When Ag1 Al2 Cl1 O3 (Cm, no. 8) is calculated with r2SCAN, the wavenumber of the lowest-lying optical phonon at the Brillouin zone centre (negative if imaginary) is 32.52 cm⁻¹.
When an interstitial H atom in Al3 Ca3 Nb1 O14 Si2 (P321, no. 150) is calculated with r2SCAN with HSE06 band edges, the (+/0) defect level above the top of the valence band is 4.22 eV and the (+/0) defect level below the bottom of the conduction band is 1.37 eV.
We ran r2SCAN+rVV10 on the neutral Mo vacancy (site 3 of 3) in Mo3 Te8 Ti1 (Pmm2, no. 25) (24-atom simulation cell) and found that its D(E) averaged from about 0.4 eV below to about 0.4 eV above E_F is 0.405 states/eV per atom.
When B6 Li1 Nb2 (P6/mmm, no. 191) is calculated with r2SCAN, the ΔE_f is -0.65 eV atom⁻¹.
When MgNiF5 (P21/c) is calculated with r2SCAN+U shifted to the HSE06 gap, the static index of refraction (electronic only) is 1.59, the high-frequency dielectric constant ε_∞ is 2.52, the real refractive index (589 nm) is 1.62, the birefringence in the long-wavelength limit is 0.140, the refractive-index anisotropy at 589 nm is 0.161 and the V-number is 24.
We ran r2SCAN on Ba2 In2 Sn1 (C2/m, no. 12) and found that its mean ε2 over 800–2500 nm (interband only, no Drude term) is 18.
We ran r2SCAN+rVV10 on orthorhombic SiSe2 (Ibam) and found that its energy above the convex hull is 15 meV/atom, its atomisation energy per atom is 3.90 eV atom⁻¹ and its density is 3.68 g/cm3. In the lab, it shows a density of 3.65 g/cm³. In the lab, SiSe2 (phase not stated) shows a cohesive energy of 3.61 eV per atom (heats of formation).
We ran WC on Be2 Ge1 P4 Sn1 (I-4, no. 82) and found that its calculated energy band gap is 0.82 eV.
When Al3 As2 In1 N2 (P3m1, no. 156) is calculated with HISS, the wavenumber of the lowest-lying optical phonon at the Brillouin zone centre (negative if imaginary) is 55.95 cm⁻¹.
We ran DD-RSH-CAM on the Se vacancy in β-germanium diselenide (at (0.17, 0.02, 0.19) on a 4e lattice site) (remark: further charges may be stable) and found that its photoluminescence linewidth at 300 K for recombination of a valence-band hole with the defect in charge state -1 is 0.47 eV.
When K2C2O4·H2O (C2/c, no. 15) is calculated with r2SCAN, the √⟨u_a²⟩ of C at 298 K is 0.147 angstrom, the rms displacement of C along the b axis at 298 K is 0.130 angstrom, the u_rms,∥c(C, 298 K) is 0.123 angstrom, the √⟨u_a²⟩ of O at 298 K is 0.180 angstrom, the rms displacement of O along the b axis at 298 K is 0.152 angstrom and the u_rms,∥c(O, 298 K) is 0.155 angstrom.
We ran r2SCAN on Pd1 Sn2 Sr2 (C2/m, no. 12) and found that its L* value is 74, its CIELAB a* is -4, its color parameter b* is 0.00 and its CIELAB chroma is 4.